Simulation summary

When La2CdGeO6 (space group R-3) is calculated with r2SCAN, the volume is 13 Å³ per atom.